DFT results

La2YLuO6 in Pm, #6 / MACE-MPA-0 (machine-learned potential) / cell volume V (Z = 1): 152.1 Å³